barium aluminum oxide [P6<sub>3</sub>22]
functional: PBEsol
cell volume V (14 atoms): 206.6 Å³

ScNiO<sub>3</sub> [P4mm]
functional: MACE-MPA-0 (machine-learned potential)
remark: doubtful: it relaxed to a cell whose proportions differ from the given one's by over 8%
conventional cell volume: 59.45 Å³
number of formula units Z: 1
volume per atom: 11.89 Å³

Ni<sub>4</sub>As<sub>3</sub>Sb [Pmm2]
functional: PBE
volume of the conventional unit cell: 122.7 Å³
number of formula units Z: 1
volume per atom: 15.34 Å³

Pt4Cu5Ge [P-1]
functional: r2SCAN
unit-cell volume: 133.5 Å³
number of atoms in the cell: 10

Ca<sub>2</sub>GaNbO<sub>6</sub> [C2/m]
functional: r2SCAN
unit cell volume: 230.8 Å³
number of atoms in the cell: 20

CsNbO3 [C2/m]
functional: r2SCAN
volume of the conventional unit cell: 712.0 Å³
number of formula units Z: 8
volume per atom: 17.80 Å³

InGa<sub>4</sub>AlSb<sub>6</sub> [Cm]
functional: r²SCAN+D4
cell volume V (24 atoms): 708.7 Å³

InIBr2 [Cm]
functional: HSE06+D3
unit-cell volume (16 atoms): 576.7 Å³

BaAu2BiSb [P4/nmm]
functional: PBEsol
unit cell volume: 271.4 Å³
number of atoms in the cell: 10

Sr<sub>2</sub>ZrTiO<sub>6</sub> [P4mm]
functional: PBE
volume of the unit cell: 136.8 Å³
number of formula units Z: 1

W<sub>2</sub>Ag [Fmmm]
functional: EAM (force field)
conventional cell volume: 202.0 Å³
number of formula units Z: 4

ScNi<sub>2</sub>Al<sub>3</sub> [P6/mmm]
functional: r2SCAN
cell volume V: 265.9 Å³
number of atoms in the cell: 18

CdAlBSe<sub>4</sub> [I-4]
functional: r²SCAN+rVV10
unit cell volume: 310.9 Å³
number of formula units Z: 2
volume per atom: 22.21 Å³

Ni<sub>5</sub>PdS<sub>8</sub> [F-43m]
functional: r2SCAN
unit cell volume: 866.3 Å³
number of atoms in the cell: 56
volume per atom: 15.47 Å³

InGaSbAs [Cm]
functional: PET-MAD-S 1.6 (machine-learned potential)
volume of the unit cell (24 atoms): 688.2 Å³

ordered TaGe<sub>0.5</sub>Si<sub>1.5</sub> [C2]
functional: PBEsol
unit-cell volume (12 atoms): 177.0 Å³
volume per atom: 14.75 Å³

double perovskite Ba<sub>2</sub>MnMoO<sub>6</sub> [Fm-3m]
functional: r²SCAN+U
volume of the conventional unit cell (Z = 4): 551.6 Å³
volume per atom: 13.79 Å³

VCrGaC [P63mc]
functional: MACE-MPA-0 (machine-learned potential)
conventional cell volume: 93.89 Å³
number of atoms in the cell: 8

Zr<sub>8</sub>C<sub>7</sub>As<sub>2</sub> [P-3m1]
functional: r2SCAN
cell volume V (17 atoms): 256.5 Å³

B<sub>14</sub>Se<sub>5</sub> [Cmcm]
functional: r²SCAN+rVV10
unit cell volume (76 atoms): 977.4 Å³

Na<sub>5</sub>Ni<sub>9</sub>As<sub>7</sub> [P-6]
functional: PBE
conventional cell volume: 321.3 Å³
number of atoms in the cell: 21

Mg<sub>2</sub>Y<sub>3</sub>Al [P-3m1]
functional: r²SCAN-L
cell volume V (Z = 1): 152.7 Å³

La<sub>2</sub>ZrS<sub>5</sub> [Pnma]
functional: BLYP
volume of the conventional unit cell: 759.0 Å³
number of atoms in the cell: 32

Ca<sub>3</sub>Ag<sub>2</sub>Al<sub>7</sub> [R-3m]
functional: PET-OMAD-S (machine-learned potential)
volume of the conventional unit cell (hexagonal axes): 714.6 Å³
number of atoms in the cell: 36